DFT results

compound, space group, theory, remark, result
a-In0.77Sn0.17Ga0.06O1.585, -, r2SCAN+rVV10, a learned potential made the glass, mean Born charge (Ga) 3.02 e; mean Born charge (In) 3.28 e; mean Born charge (O) -2.13 e; mean Born charge (Sn) 3.97 e
ZrFe4Ge2, #58, r2SCAN, -, magnetisation 1.15 T; spin polarisation at Fermi level 4 %
Rb2LiNbS4, #70, r2SCAN+rVV10, -, field gradient Vzz (Rb) 3.65 ×10²¹ V/m²; field gradient's asymmetry (Rb) 0.70; quadrupole coupling size (Rb) 11.8 MHz; highest NQR line (Rb) 6.35 MHz; field gradient Vzz (Li) -0.032 ×10²¹ V/m²; field gradient's asymmetry (Li) 0.96
LaAu2Pt3, Cmmm, HSE06, -, density of states within about 0.2 eV of the Fermi level 0.377 states/eV per atom